First-principles data

r²SCANh run on Mg2SeS (space group P-4m2) finished: cell volume V = 97.64 Å³, number of formula units Z = 1
MACE-MPA-0 (machine-learned potential) run on Sr4Hg5La (space group P4/mmm) finished: cell volume = 321.6 Å³, number of formula units Z = 1
r²SCAN+U run on CaMg6MnO8 (space group P4/mmm) finished: unit cell volume (Z = 1) = 163.8 Å³
r2SCAN meta-GGA run on Cd2Be2S3Se (space group Pmm2) finished: unit-cell volume = 160.7 Å³, number of formula units Z = 1
r²SCAN+U+rVV10 run on CoSnNbO6 (space group P-31m) finished: volume of the unit cell = 189.9 Å³, number of atoms in the cell = 18
r2SCAN meta-GGA run on Sc2FeAlSi (space group Imm2) finished: conventional cell volume = 174.2 Å³, number of formula units Z = 2
PBE+D3(BJ) run on Sb2S3 (space group R-3m) finished: conventional cell volume (hexagonal axes, 15 atoms) = 354.1 Å³
r2SCAN meta-GGA run on Mo3Re2Si3 (space group I4/m) finished: volume of the conventional unit cell = 444.5 Å³, number of formula units Z = 4, volume per atom = 13.89 Å³
r2SCAN meta-GGA run on BaAc2P2 (space group I4/mmm) finished: unit cell volume = 378.7 Å³, number of formula units Z = 2
DFT (PBE) run on CoPd (space group R-3m) finished: unit cell volume (hexagonal axes, Z = 3) = 80.12 Å³
DFT (PBEsol) run on chalcopyrite CuInSe2 finished: unit cell volume (Z = 4) = 386.1 Å³
r2SCAN meta-GGA run on Pd2Pt4Ag (space group C2/m) finished: cell volume (Z = 2) = 215.3 Å³, volume per atom = 15.38 Å³
HISS run on Cd2Sn2AsSb3 (space group C2) finished: unit cell volume = 518.9 Å³, number of atoms in the cell = 16
PBE+U run on NaCaCo2F7 (space group Imma) finished: unit cell volume = 577.3 Å³, number of atoms in the cell = 44
HSE06+D3 run on Bi2OSe2 (space group R-3m) finished: cell volume V (hexagonal axes) = 342.0 Å³, number of atoms in the cell = 15
r2SCAN meta-GGA run on Mg14ZrBi (space group Amm2) finished: unit cell volume (Z = 2) = 729.3 Å³
optB88-vdW run on Ta4SeS (space group P4mm) finished: volume of the unit cell = 110.3 Å³, number of formula units Z = 1
PET-OMAD-S (machine-learned potential) run on GaAlPAs (space group Cm) finished: unit cell volume (8 atoms) = 172.2 Å³
DFT (PBEsol) run on Sn3Ge4SiC2 (space group Cm) finished: volume of the unit cell = 417.9 Å³, number of formula units Z = 2
DFT (PBEsol) run on CsNaSn2O3 (space group C2) finished: volume of the unit cell = 668.1 Å³, number of formula units Z = 4, volume per atom = 23.86 Å³
r2SCAN meta-GGA run on Dy2Mn3Si (space group R-3m) finished: conventional cell volume (hexagonal axes, Z = 3) = 337.7 Å³
PET-OMat-S (machine-learned potential) run on NiAs-type IrSn finished: unit cell volume = 79.64 Å³, number of formula units Z = 2
GFN1-xTB (tight binding) run on zinc-blende BP (space group F-43m) finished: volume of the conventional unit cell = 95.74 Å³, number of formula units Z = 4
DFT (PBEsol) run on zinc blende CdSe (space group F-43m) finished: unit-cell volume = 225.9 Å³, number of atoms in the cell = 8